O6Sr2TiZr (I4/m) by rigid-ion Morse (force field) => cell volume V (20 atoms) 262.0 Å³
NpNi2Ge2 (I4/mmm) by HSE (remark: not the ground state) => volume of the unit cell (Z = 2) 159.2 Å³
Bi2CaO6Zr (R-3) by SG4 => cell volume (hexagonal axes, Z = 3) 454.2 Å³
Sn3Si (P-4m2) by GGA-PBEsol => volume of the conventional unit cell 122.8 Å³, number of formula units Z 1
YScTa2Ga4As4 (C222) by GGA-PBEsol => volume of the conventional unit cell 413.4 Å³, number of atoms in the cell 24
CuInSb2Zn (Pmmm) by GGA-PBE => conventional cell volume (Z = 1) 118.3 Å³
Al12O24Se2Sr7Ta (P1) by r²SCAN => cell volume 797.6 Å³, number of atoms in the cell 46
HgI3 (C2) by PET-OMat-S (machine-learned potential) (remark: doubtful: it relaxed to a cell whose proportions differ from the given one's by over 8%) => unit cell volume 851.3 Å³, number of atoms in the cell 16
LiBa3TcO6 (C2/c) by r²SCAN => unit cell volume (Z = 4) 686.8 Å³, volume per atom 15.61 Å³
Au4Ga4LaSc2Y (C2/m) by vdW-DF2 => cell volume V 537.2 Å³, number of formula units Z 2
HfNaNbO6Sr (F-43m) by GGA-PBEsol => unit cell volume 523.5 Å³, number of atoms in the cell 40, volume per atom 13.09 Å³
AlGaN4Sc2 (R3m) by r²SCAN+D3(BJ) => unit cell volume (hexagonal axes) 239.7 Å³, number of atoms in the cell 24
AgBHg2Se4 (I-4) by PET-OMat-S (machine-learned potential) => unit-cell volume 399.2 Å³, number of atoms in the cell 16
Ca8Ga2Zn (C2/m) by r²SCAN => unit-cell volume 684.2 Å³, number of formula units Z 2, volume per atom 31.10 Å³
GeMnRu2 (Fm-3m) by r²SCAN => unit cell volume (16 atoms) 213.0 Å³
AuBiHN (R3m) by rev-vdW-DF2 => cell volume (hexagonal axes) 191.7 Å³, number of atoms in the cell 12
CoO5ScZr (P21) by r²SCAN+U => unit cell volume (Z = 2) 205.9 Å³
CHfNbSn (P63mc) by MACE-MPA-0 (machine-learned potential) => cell volume V 134.5 Å³, number of formula units Z 2, volume per atom 16.81 Å³
I4Nb4Te17 (C2/c) by r²SCAN+rVV10 => cell volume V 3459 Å³, number of formula units Z 4, volume per atom 34.59 Å³
Ba4InMg (P4/mmm) by HISS => volume of the unit cell 298.7 Å³, number of atoms in the cell 6
BPd (P4/nmm) by TM => cell volume 43.37 Å³, number of formula units Z 2
C7Ge (P-43m) by PET-OMat-S (machine-learned potential) => conventional cell volume (8 atoms) 57.73 Å³
BiK2SSe3Y (Pm) by r²SCAN => unit cell volume 232.3 Å³, number of formula units Z 1, volume per atom 29.04 Å³
Fe (Fm-3m) by GGA-PBE (remark: doubtful) => unit cell volume 41.27 Å³, number of atoms in the cell 4
Cu7Na6O14 (C2/m) by r²SCAN => conventional cell volume (54 atoms) 638.8 Å³, volume per atom 11.83 Å³
N2NbTi (I41/amd) by MS1 => volume of the unit cell (16 atoms) 162.4 Å³
B3 beryllium telluride by PET-MAD-S 1.6 (machine-learned potential) => conventional cell volume (8 atoms) 181.3 Å³
cubic pyrochlore silver antimonate by r²SCAN => conventional cell volume 1088 Å³, number of formula units Z 16
KRb3Se2 (R-3m) by r²SCAN => unit cell volume (hexagonal axes) 872.6 Å³, number of atoms in the cell 18
Ag5Au7 (C2/m) by r²SCAN => volume of the conventional unit cell (Z = 2) 417.8 Å³, volume per atom 17.41 Å³
CoPt3Si8Ti4 (Pm) by GGA-PBE => cell volume 244.4 Å³, number of atoms in the cell 16
MnSnVO6 (P312) by r²SCAN+U+rVV10 => conventional cell volume (9 atoms) 91.71 Å³